The neutral Rh vacancy (Vac_Rh) in tetragonal Rh5NiV2 (I4/mmm) (site 2b at 0 0 0.5, Rh-rich) was studied in DFT-r2SCAN, where its unrelaxed formation energy equals 2.69 eV and its change of net moment equals 0.1 μB.